LDA predicts that Cd4As2S in P3m1 has a unit cell volume of 192.9 Å³, a number of atoms in the cell of 7 and a volume per atom of 27.56 Å³. PBEsol gives Ta in Im-3m a unit cell volume (2 atoms) of 35.41 Å³. PBEsol predicts that AlGaAs2 in No. 156 has a unit cell volume of 280.5 Å³ and a number of formula units Z of 3. r2SCAN gives ZrYO2N in No. 164 a unit cell volume of 127.8 Å³ and a number of atoms in the cell of 10. r2SCAN+U predicts that Fe11O16 in No. 9 has a unit cell volume of 1178 Å³, a number of formula units Z of 4 and a volume per atom of 10.91 Å³. SevenNet-l3i5 (machine-learned potential) predicts that Cr2ZrN3 in No. 71 has a unit cell volume of 121.0 Å³ and a number of formula units Z of 2. r2SCAN+rVV10 predicts that SnCdTl2S4 in No. 121 has a unit cell volume (Z = 2) of 406.1 Å³. PBEsol predicts that Ru2Sr3O5Br2 in No. 139 has a unit cell volume of 402.2 Å³ and a number of formula units Z of 2. MS0 predicts that Y2GeC in No. 194 has a unit cell volume of 166.6 Å³ and a number of formula units Z of 2. GFN1-xTB (tight binding) gives Ga4PAs3 in No. 38 a unit cell volume of 377.8 Å³ and a number of formula units Z of 2. PBEsol gives NbTaN in No. 129 a unit cell volume of 77.13 Å³, a number of atoms in the cell of 6 and a volume per atom of 12.85 Å³. r2SCAN gives Be2Ru in No. 189 a unit cell volume (Z = 3) of 94.68 Å³ and a volume per atom of 10.52 Å³. r2SCAN+rVV10 predicts that cubic Laves phase Ir2Sc has a unit cell volume (24 atoms) of 395.0 Å³. PET-MAD-S 1.6+D3(BJ) (machine-learned potential) gives ZrSSe in P3m1 a unit cell volume (3 atoms) of 72.22 Å³. LDA gives Cs3RbF4 in Pm-3m a unit cell volume of 188.7 Å³ and a number of formula units Z of 1. MACE-MPA-0 (machine-learned potential) predicts that SrBaCsO6I in No. 146 has a unit cell volume (hexagonal axes, 30 atoms) of 582.1 Å³.